| crystal | symmetry | case | functional | remark | result |
|---|---|---|---|---|---|
| tetragonal Au₃Ni₄Si | P4/mmm | under 9 GPa | PET-OMat-S (machine-learned potential) | - | mean atomic volume 12.8 Å³ per atom |
| C22H38F6MnN8O4P | P-1 | - | r2SCAN+rVV10 | - | Mn atomic magnetic moment μ(Mn) 3.26 Bohr magnetons |
| monoclinic TiMo₄Co | C2/m | - | DFT (r2SCAN) | - | electronic density of states near the Fermi level (within about 0.2 eV) 0.765 states/eV per atom; spin polarisation of the electronic states near the Fermi level 15.86 %; largest single-site spin moment (m_max) 1.781 Bohr magnetons |
| PtSn2 | Pnnm | - | DFT (r2SCAN) | - | shear modulus 26.1 GPa; Young's modulus of elasticity 71.2 GPa; Poisson's ratio 0.36; theoretical density 10.2 g/cm³; bulk modulus (K) 77.5 GPa; elastic anisotropy (universal index) 2.8 |
| trigonal Li₂SrTiO₄ | P3₁21 | - | DFT (r2SCAN) | - | energy above hull (E_hull) 0.0 meV atom⁻¹; energy of cohesion 5.55 eV/atom; theoretical density 3.60 g/cm³ |
| tetragonal Nb₅Se₄ | I4/m | (001) face, 6.8 Å thick film | DFT (LDA) | - | electronic density of states near the Fermi level (within about 0.2 eV) 0.669 states/eV per atom |
| monoclinic Mg₂ZnO₃ | Cc | - | DFT (r2SCAN) | signs depend on the cell's orientation | electro-optic coefficient r33 -1.90 pm/V; electro-optic coefficient r11 1.43 pm/V; electro-optic coefficient r62 -1.40 pm/V; electro-optic coefficient r21 -1.39 pm/V; electro-optic coefficient r13 1.05 pm/V; electro-optic coefficient r51 0.99 pm/V |
| rhombohedral KYO₂ | R3̄m | hole carriers | r2SCAN + SOC | - | thermopower at 900 K for a doping level of 1e+18 cm⁻³ 904 μV/K; thermopower at 900 K for a doping level of 1e+19 cm⁻³ 706 μV/K; thermopower at 900 K for a doping level of 1e+20 cm⁻³ 508 μV/K; thermopower at 900 K for a doping level of 1e+21 cm⁻³ 312 μV/K |